Calculated properties

According to r2SCAN, RhSc2Y (Pnma, orthorhombic) has a shortest Sc–Rh bond length of 2.64 Å and a shortest Y–Rh bond length of 2.74 Å.
According to r2SCAN+rVV10, Al3Sc(111) on MgO(110) (rock salt structure) (remark: this method failed a lab check: a work of adhesion's change between two substrates) has an interfacial cleavage energy of 1.76 J/m^2, an effective work of adhesion min(W_sep, 2γ_metal) of 1.76 J/m^2 and an equilibrium contact angle of 80.2 °.
According to r2SCAN, Al3In3NP5 (P3m1, trigonal) (P = 3 GPa) has a softest optical mode frequency at q = 0 (negative if unstable) of 38.40 cm-1.
According to r2SCAN, B and Y on each other's sites in Y2B5 (P21/c) (charge: 0) (remark: ends as another defect, in which an exchanged atom lies far from the site that it was given) has a ΔE for site exchange of a nearby atom pair of 8.14 eV.
According to GW (G₀W₀@r2SCAN), CuInS5Zn3 (P1, triclinic) has a quasiparticle weight at the valence band maximum of 0.71 and a Z factor at the conduction band edge of 0.79.
At the r2SCAN level, Au7Bi2In2Sn (C2/m, monoclinic) shows a ρλ along the worst axis of 35.8 ×10⁻¹⁶ Ω m².
According to r2SCAN, Ir2La2Mg3PtY (Amm2, orthorhombic) has an absorption cross section per unit volume of a small sphere in water from 400 to 700 nm of 16 μm²/μm³ and an absorption cross section per unit volume of a small sphere in water from 700 to 1350 nm of 4.9 μm²/μm³.
According to HSE06, strontium lutetium oxide (Cmcm, orthorhombic) has a calculated smallest direct gap of 4.81 eV, a calculated energy gap including spin-orbit interaction of 4.68 eV and a calculated direct band gap with SOC of 4.79 eV.
According to r2SCAN, Pt(001) contact on GaN(0001) with N replaced by Sb at the interface (at a coverage of 0.71 × 10¹⁴ atoms cm⁻²) (remark: a nearly equal site gives another shift; carriers limit the shift; an idealized interface; this method failed its lab check on Si and Ge) has a ΔΦ_Bn (doped − undoped) of -0.43 eV.
At the r2SCAN+rVV10 level, Al5CoTaTi (P4/mmm, tetragonal) (remark: not the ground state) shows an average volume per atom of 15.3 Å³/atom.
At the r2SCAN level, AcCsO3Pd (C2/m, monoclinic) shows a valence-band separation E_v1 − E_v2 of 0.21 eV.
According to r2SCAN, Ge2Mn3 (R-3m, rhombohedral) has a formation energy from the elements of -0.12 eV atom⁻¹.
According to TPSS, a (110)-oriented surface of AuC2K (P4/mmm, tetragonal) (slab thickness = 6.0 Å) has a valence band maximum below the vacuum level of 4.93 eV.
According to r2SCAN+rVV10, CaI6Zr (C2/c, monoclinic) has an average volume per atom of 41.0 Å³/atom.
According to LDA, Hf3Se4Te2 (C2/m) (remark: doubtful: it includes the strain energy of another functional's geometry) has a formation energy from the elements of -1.10 eV atom⁻¹.
According to HSE06, BaBiLaO6Sr (Pc, monoclinic) has a calculated smallest direct gap of 3.95 eV, a calculated energy gap including spin-orbit interaction of 3.75 eV and a calculated direct band gap with SOC of 3.98 eV.
According to r2SCAN+rVV10 shifted to the HSE06 gap, AuNaPaTe3 (P2_1/m, monoclinic) has an optical permittivity ε_opt of 9.81.
According to N12, AgBa2Mg3 (R-3m, rhombohedral) has an average volume per atom of 31.2 Å³/atom.
At the r2SCAN level, FeMo2Pt (P4/mmm, tetragonal) shows a calculated band gap E_g of 0.00 eV.
At the r2SCAN level, CoTaV (Amm2, orthorhombic) shows a mean Ta Bader volume of 16.1 Å^3, a mean V Bader volume of 11.4 Å^3 and a mean Co Bader volume of 13.9 Å^3.
At the r2SCAN level, ClH3Ra2 (P-3m1, trigonal) shows an ab-plane hole mass of 0.41 m_0.
At the HSE06+SOC level, TiS2 (P63mc) shows a S_a (undoped, 600 K) of 199 uV/K, a S_a (undoped, 900 K) of 117 uV/K and an intrinsic c-axis thermopower at 600 K of 518 uV/K.
At the r2SCAN+rVV10 level, Sb2SnTe3Y6 (C2/m, monoclinic) (remark: metallic, and in good metals electrons carry most of the heat) shows a B/G ratio of 1.64, a longitudinal elastic wave velocity (v_l) of 4.39 km/s, a shear-wave speed c_s of 2.55 km/s, a Debye sound velocity v_D of 2.83 km/s, a Debye temp. of 272 K and a minimum lattice thermal conductivity of 0.55 W/m·K.
At the r2SCAN+rVV10 level, a (001)-oriented surface of manganese thiophosphate (C2/m, monoclinic) (terminated by 3 S, with P beneath, from the bulk band edges) shows a valence band maximum below the vacuum level of 6.08 eV.